According to LAK, MgZn2Se2Te in P3m1 has a unit cell volume of 161.7 Å³ and a number of formula units Z of 1.
According to r²SCAN+U, rhombohedral Li2BiCo3O8 in R-3m has a unit cell volume (hexagonal axes, Z = 3) of 425.5 Å³.